First-principles data

zinc indium telluride (ZnIn₂Te₄) (P-42m, tetragonal) by LAK => unit-cell volume (7 atoms) 254.2 Å³, volume per atom 36.32 Å³
α-chromium metal by r²SCAN => unit-cell volume (2 atoms) 22.42 Å³
FeNiB (Ima2, orthorhombic) by PBEsol => unit-cell volume (Z = 4) 103.5 Å³
CaF2 (P42/mnm) by GAM => unit-cell volume 98.59 Å³, number of atoms in the cell 6
TiPt2S2Se4 (P3m1) by r2SCAN+D3(BJ) => unit-cell volume 186.3 Å³, number of formula units Z 1, volume per atom 20.70 Å³
Hf₈Co₄SnSb₃ (Cm, monoclinic) by r²SCAN => unit-cell volume (32 atoms) 617.3 Å³, volume per atom 19.29 Å³
Al₃InP₂As₂ (Pm, monoclinic) by PET-OMat-S (machine-learned potential) => unit-cell volume 187.6 Å³, number of formula units Z 1
LaGd₁₅Cu₁₆O₄₈ (R32, rhombohedral) by r2SCAN+U => unit-cell volume (hexagonal axes, Z = 3) 2621 Å³
Nb₂As (I4/mmm, tetragonal) by PET-OMat-S (machine-learned potential) => unit-cell volume (12 atoms) 210.4 Å³, volume per atom 17.53 Å³
ordered Sr₀.₅Ca₀.₅F₂ (P4/mmm, tetragonal) by PBEsol => unit-cell volume (6 atoms) 87.86 Å³
Cd₃GaSb₃ (Pnma, orthorhombic) by r2SCAN+rVV10 => unit-cell volume (Z = 4) 842.2 Å³
PdAuSn₂ (P-3m1, trigonal) by LDA => unit-cell volume (Z = 1) 81.69 Å³
C₃H₅N₅ (P2₁/c, monoclinic) by HSE06+D3(BJ) => unit-cell volume (52 atoms) 471.4 Å³
α-lithium metaaluminate by SevenNet-l3i5 (machine-learned potential) => unit-cell volume (hexagonal axes, 12 atoms) 99.62 Å³
ScIn₂N₃ (Immm, orthorhombic) by LDA => unit-cell volume (12 atoms) 143.5 Å³, volume per atom 11.96 Å³
HfZr₂B₆ (P6/mmm, hexagonal) by r²SCAN => unit-cell volume (Z = 1) 91.35 Å³
Ti₂Ni₂GaP (R3m, rhombohedral) by PET-OMat-S+D3(BJ) (machine-learned potential) => unit-cell volume (hexagonal axes) 252.2 Å³, number of atoms in the cell 18, volume per atom 14.01 Å³
gamma-lead tetragermanate by r²SCAN => unit-cell volume (Z = 2) 357.0 Å³
ScCr₂ (P6₃/mmc, hexagonal) by PET-OMat-S (machine-learned potential) => unit-cell volume (12 atoms) 178.3 Å³
NbAlC2 (P4/mmm) by PBE => unit-cell volume (4 atoms) 42.37 Å³
TiMo (Pm-3m, cubic) by LDA => unit-cell volume 29.74 Å³, number of formula units Z 1
zinc metaborate (ZnB₂O₄) (R-3, rhombohedral) by r2SCAN+rVV10 => unit-cell volume (hexagonal axes) 1055 Å³, number of atoms in the cell 126
B2 MgY by r²SCAN => unit-cell volume (Z = 1) 55.41 Å³, volume per atom 27.71 Å³
TiVAs2 (P21/m) by PBEsol => unit-cell volume 126.9 Å³, number of atoms in the cell 8, volume per atom 15.86 Å³